Calculated properties

SrAgAl2Si in Imm2
functional: PBEsol
remark: doubtful: it relaxed to a cell whose proportions differ from the given one's by over 8%
cell volume (Z = 2): 202.2 Å³

hexagonal rubidium antimonide in P6_3/mmc
functional: LDA
cell volume (8 atoms): 354.7 Å³

La2AgCuSe4 in Pma2
functional: PBEsol
cell volume (Z = 2): 374.6 Å³

Y5CuPb3 in P6_3/mcm
functional: r²SCAN+rVV10
cell volume (Z = 2): 480.4 Å³

Hf5TaFe4 in P4/mmm
functional: PBEsol
cell volume (Z = 1): 157.8 Å³
volume per atom: 15.78 Å³

NaLi3H8N4 in C2
functional: PBEsol
cell volume (32 atoms): 282.6 Å³

CaCd2Sb2 in P-3m1
functional: PET-OMAD-S (machine-learned potential)
cell volume: 139.1 Å³
number of atoms in the cell: 5

MnNiCl6 in P-31m
functional: rev-vdW-DF2
cell volume: 177.5 Å³
number of formula units Z: 1
volume per atom: 22.18 Å³

NaAlSnS4 in I-4
functional: r²SCAN+SOC
cell volume: 362.2 Å³
number of formula units Z: 2

Ni3Al2Si2 in R-3m
functional: r²SCAN
cell volume (hexagonal axes): 258.9 Å³
number of atoms in the cell: 21

ZrNi4B4 in P4_2/nmc
functional: r²SCAN
cell volume: 169.0 Å³
number of formula units Z: 2

La2RhAu in Amm2
functional: BEEF-vdW
cell volume: 213.3 Å³
number of atoms in the cell: 8

Nb4GaC2 in Cmcm
functional: r²SCAN
cell volume (28 atoms): 390.6 Å³

TaHfW4 in C2/m
functional: PBEsol
cell volume: 200.0 Å³
number of formula units Z: 2
volume per atom: 16.67 Å³

rutile zinc fluoride in P4_2/mnm
functional: PET-MAD-S 1.6 (machine-learned potential)
cell volume (6 atoms): 69.16 Å³
volume per atom: 11.53 Å³

manganese distannide in I4/mcm
functional: rev-vdW-DF2
cell volume: 231.0 Å³
number of atoms in the cell: 12
volume per atom: 19.25 Å³

Mg14CuBi in P-6m2
functional: r²SCAN
cell volume: 351.4 Å³
number of formula units Z: 1
volume per atom: 21.96 Å³

HfTiO4 in C2/m
functional: MACE-MPA-0 (machine-learned potential)
cell volume (24 atoms): 311.9 Å³

TaNbMo2Co10Al2 in Imm2
functional: r²SCAN+rVV10
cell volume: 379.0 Å³
number of formula units Z: 2

Ag2InGaTeSe3 in P1
functional: HSE06
cell volume: 224.6 Å³
number of formula units Z: 1
volume per atom: 28.08 Å³

Cs2NiTe2 in Cmmm
functional: r²SCAN+rVV10
cell volume (Z = 2): 352.7 Å³

cubic GeTe in Fm-3m
functional: PBE
cell volume (Z = 4): 216.8 Å³
volume per atom: 27.10 Å³

awaruite (Ni3Fe)
functional: PBEsol
cell volume: 42.43 Å³
number of atoms in the cell: 4

Sr2YBiSe5 in C2/m
functional: r²SCAN
cell volume (Z = 4): 1133 Å³
volume per atom: 31.47 Å³